Simulation summary

diamond (carbon), N interstitial (N_i) by r2SCAN with HSE06 band edges -> emission width at 300 K (hole capture at charge -1) 0.24 eV
GeSe2 (germanium diselenide) (#43), Ge-site As (As_Ge), Wyckoff site 16b, x = 0.12, y = 0.14, z = -0.02 by r2SCAN+rVV10 with HSE06 band edges -> emission width at 300 K (hole capture at charge 0) 0.40 eV
O6 Sn1 Ti2 (#162), O-site N (N_O) by r2SCAN with HSE06 band edges -> emission width at 300 K (hole capture at charge -1) 0.64 eV
B2 Cs1 Nb1 O6 (#31), Nb-site Ti (Ti_Nb) by r2SCAN with HSE06 band edges -> emission width at 300 K (electron capture at charge 0) 0.81 eV
F4 Mo1 O2 Rb2 (#40), O vacancy (V_O) by r2SCAN with HSE06 band edges (remark: further charges may be stable) -> emission width at 300 K (electron capture at charge +2) 0.75 eV
LaSbO4 (lanthanum orthoantimonate) (#14), O vacancy (V_O), reduced coordinates (0.09, 0.12, 0.33), position 4e by r2SCAN with HSE06 band edges (remark: further charges may be stable) -> emission width at 300 K (hole capture at charge +1) 0.75 eV
BaZr(BO3)2 (barium zirconium borate) (#148), B-site Si (Si_B) by r2SCAN with HSE06 band edges -> emission width at 300 K (hole capture at charge 0) 0.88 eV
Sc2TeS2 (Immm), Zr on Sc's site by r2SCAN+rVV10 with HSE06 band edges (remark: further charges may be stable) -> emission width at 300 K (hole capture at charge 0) 0.25 eV